First-principles data

compound & space group & system & functional & remark & lowest plasmon energy (best-conducting or mean polarization) [eV] \\
\hline
hexagonal Nb3S4 & P63/m & - & r²SCAN+rVV10, for the best-conducting or the mean polarisation & above a zero of ε1 at 0.86 eV that is too damped to count & 22.01 \\
hexagonal NbBiSe2 & P-6m2 & - & r²SCAN+rVV10, for the best-conducting or the mean polarisation & - & 1.68 \\
rhombohedral HgLi9 & R-3m & wavelength: 555, thickness: 10 & PBEsol, for the best-conducting or the mean polarisation & - & 6.95 \\
Na2Li3Hg2Bi5 & I4mm & - & r²SCAN+rVV10, for the best-conducting or the mean polarisation & - & 11.51 \\
TiTeSe & P2/m & - & r²SCAN, for the best-conducting or the mean polarisation & - & 6.27 \\
MgPtSi & Pnma & wavelength: 633, thickness: 10 & PBE, for the best-conducting or the mean polarisation & - & 18.25 \\
tetragonal GaIn3Pt2 & P42/mcm & - & r²SCAN+rVV10, for the best-conducting or the mean polarisation & above a zero of ε1 at 2.68 eV that is too damped to count & 13.59 \\
rhombohedral Bi2Pd2Li3 & R3m & wavelength: 633, thickness: 10 & PBEsol, for the best-conducting or the mean polarisation & - & 2.33 \\
Zr2AlC MAX phase & P63/mmc & - & r²SCAN, for the best-conducting or the mean polarisation & - & 16.78 \\
trigonal Au4Ca5Te3 & P-3m1 & - & r²SCAN+rVV10, for the best-conducting or the mean polarisation & - & 1.24 \\
hexagonal GaAcBa3Si7 & P-6m2 & - & r²SCAN, for the best-conducting or the mean polarisation & above a zero of ε1 at 2.16 eV that is too damped to count & 12.26 \\
rhombohedral Nb2CSb2 & R-3m & - & r²SCAN, for the best-conducting or the mean polarisation & - & 18.07 \\
trigonal Ag2Te3Se & P-3m1 & wavelength: 633, thickness: 10 & PBEsol, for the best-conducting or the mean polarisation & - & 15.81 \\
cubic In3Pd4Li & Im-3m & - & r²SCAN, for the best-conducting or the mean polarisation & above a zero of ε1 at 2.49 eV that is too damped to count & 11.65 \\
tetragonal Mg2Na2KSb4 & P4/nmm & - & r²SCAN, for the best-conducting or the mean polarisation & - & 2.34 \\
hexagonal SnGa5Ba5 & P-6m2 & - & r²SCAN, for the best-conducting or the mean polarisation & - & 9.91 \\
hexagonal NbInS2 & P-6m2 & - & r²SCAN, for the best-conducting or the mean polarisation & - & 19.45 \\
MgIn2Te & I4/mmm & wavelength: 633, thickness: 10 & PBEsol, for the best-conducting or the mean polarisation & - & 12.37 \\
monoclinic WTiO4 & C2/m & wavelength: 633, thickness: 200 & PBEsol, for the best-conducting or the mean polarisation & - & 10.14 \\
CaCu2CdZn2 & Cmmm & - & r²SCAN, for the best-conducting or the mean polarisation & - & 11.28 \\
tetragonal Cu2CaNaSb4 & P4mm & wavelength: 633, thickness: 10 & PBEsol, for the best-conducting or the mean polarisation & - & 2.65 \\
cubic CuLi2Si & F-43m & - & r²SCAN, for the best-conducting or the mean polarisation & - & 2.43 \\
cubic NiLi2Si & F-43m & - & r²SCAN, for the best-conducting or the mean polarisation & - & 16.65 \\
tetragonal Ta4TiC5 & I4/m & - & r²SCAN, for the best-conducting or the mean polarisation & above a zero of ε1 at 2.33 eV that is too damped to count & 23.51 \\
monoclinic IrRh4Sc & C2/m & wavelength: 633, thickness: 10 & PBEsol, for the best-conducting or the mean polarisation & - & 9.47 \\
B2 BeCu & - & wavelength: 800, thickness: 10 & PBE, for the best-conducting or the mean polarisation & - & 3.02 \\
orthorhombic CuTiSi & Pnma & - & r²SCAN+rVV10, for the best-conducting or the mean polarisation & - & 18.87 \\
orthorhombic CdMgCa & Amm2 & - & r²SCAN, for the best-conducting or the mean polarisation & - & 10.29 \\
Ca2Mg2Cd & I4/mmm & wavelength: 532, thickness: 10 & PBEsol, for the best-conducting or the mean polarisation & - & 9.76 \\
tetragonal Mg13Sr3Li4P4 & P4/nmm & - & r²SCAN, for the best-conducting or the mean polarisation & - & 12.72 \\
tetragonal Hg2SrNa & P4/mmm & - & r²SCAN, for the best-conducting or the mean polarisation & - & 6.73 \\
rhombohedral Cu4NaSb2 & R-3m & - & r²SCAN, for the best-conducting or the mean polarisation & above a zero of ε1 at 1.38 eV that is too damped to count & 14.03 \\